Calculated properties

Q: What does r2SCAN give for Nb2Rh3In2 [R-3m]?
A: The bare conduction-electron plasma energy Ep is 2.58 eV, the lowest of the three principal unscreened plasma energies is 2.44 eV, the lowest plasmon energy is 12.10 eV, the solar absorptance of an opaque sample is 47 %, the visible light transmission (VLT) through a 10 nm film is 23 % and the width of the hyperbolic region is 0.00 eV.

Q: What does r2SCAN give for Ca2Sn3 [P4/mbm, no. 127]?
A: The bare conduction-electron plasma energy Ep is 4.18 eV, the lowest of the three principal unscreened plasma energies is 3.36 eV, the lowest plasmon energy is 12.33 eV, the localised surface plasmon Q factor (−ε1/ε2) for 633 nm light is 0.40, the solar absorptance of an opaque sample is 42 % and the visible light transmission (VLT) through a 10 nm film is 29 %.

Q: What does r²SCAN+rVV10 give for PdPtTe3 [R-3m]?
A: The bare conduction-electron plasma energy Ep is 3.95 eV, the lowest of the three principal unscreened plasma energies is 2.69 eV, the lowest plasmon energy is 18.57 eV, the localised surface plasmon Q factor (−ε1/ε2) for 633 nm light is 0.50, the solar absorptance of an opaque sample is 33 % and the visible light transmission (VLT) through a 10 nm film is 23 %.

Q: What does r2SCAN give for La2YAg2 [P21/m, no. 11]?
A: The bare conduction-electron plasma energy Ep is 2.64 eV, the lowest of the three principal unscreened plasma energies is 2.39 eV, the lowest plasmon energy is 10.77 eV, the localised surface plasmon Q factor (−ε1/ε2) for 633 nm light is 0.51, the solar absorptance of an opaque sample is 36 % and the visible light transmission (VLT) through a 10 nm film is 29 %.